Computed values

- C3 Ca7 F8 N6 (space group C2/m), gap: own, wavelength: 589, thickness: 500: r2SCAN with independent particles and r2SCANh's gap polarization anisotropy of the absorption onset 0.21 eV, linear absorption coefficient at a wavelength of 589 nm 0.00 per μm, photovoltaic efficiency limit for an absorber thickness of 500 nm 0.0 %, electronic contribution to the relative permittivity at the independent-particle level 2.78, Abbe coefficient 39.6
- SrV₂O₅ (strontium vanadium oxide) (space group Pmmn), gap: HSE06, wavelength: 589, thickness: 500: r2SCAN+U with independent particles and HSE06's gap polarization anisotropy of the absorption onset 0.46 eV, linear absorption coefficient at a wavelength of 589 nm 0.00 per μm, photovoltaic efficiency limit for an absorber thickness of 500 nm 1.9 %, electronic contribution to the relative permittivity at the independent-particle level 3.91, Abbe coefficient 24.2
- cubic Sc2O3 (space group Ia-3), gap: HSE06, wavelength: 589, thickness: 500: r2SCAN with independent particles and HSE06's gap polarization anisotropy of the absorption onset 0.00 eV, linear absorption coefficient at a wavelength of 589 nm 0.00 per μm, photovoltaic efficiency limit for an absorber thickness of 500 nm 0.0 %, electronic contribution to the relative permittivity at the independent-particle level 3.91, Abbe coefficient 40.9; vs measured: electronic permittivity 4 (square of refractive index)